| formula | functional | remark | result |
|---|---|---|---|
| TiO2 (112) (I4_1/amd) covered by Ga2AsP (001) (P-4m2) [zincblende (100)] | r2SCAN+rVV10 | - | ideal work of separation (W_sep) 0.670 J/m2; minimum interfacial distance 1.96 angstrom; interface dipole potential -0.495 eV |
| P21/c MoO2(10-1) on Pnnm CuSe2(010) | r2SCAN+rVV10 | - | ideal work of separation (W_sep) 0.89 J/m2; minimum interfacial distance 1.98 angstrom; ΔΦ (film relative to the substrate) 0.88 eV |
| In2Si2O7 (110) (C2/m) covered by RuB2 (001) (Pmmn) | r2SCAN+rVV10 | this method failed a lab check: work of separation | ideal work of separation (W_sep) 1.83 J/m2 |
| R3m KNO3(11-20) on I-42d CuGaS2(110) | r2SCAN+rVV10 | - | ideal work of separation (W_sep) 0.375 J/m2; minimum interfacial distance 2.05 angstrom; interface dipole potential -1.66 eV |
| Sr-ended orthorhombic perovskite-type SrHfO3 (010) with a Pd (111) overlayer | r2SCAN+rVV10 | this method failed a lab check: a work of adhesion's change between two substrates | separation work 1.16 J/m2; work of adhesion (capped at twice the metal surface energy) 1.16 J/m2; equilibrium contact angle 113 deg |
| CsH (100) (Fm-3m) covered by ScPO4 (110) (I4_1/amd) | r2SCAN+rVV10 | - | ideal work of separation (W_sep) 0.77 J/m2; minimum interfacial distance 1.89 angstrom; interface dipole potential 2.63 eV |
| F-43m GaP(110) on I41/a CaWO4(001), fit 2 | r2SCAN+rVV10 | - | ideal work of separation (W_sep) 0.582 J/m2; minimum interfacial distance 2.05 angstrom; interface dipole potential 0.430 eV |
| ThRh3 (111) (Pm-3m) covered by Ca (111) (Fm-3m) | r2SCAN+rVV10 | - | ideal work of separation (W_sep) 2.41 J/m2; minimum interfacial distance 2.64 angstrom; ΔΦ (film relative to the substrate) -0.733 eV |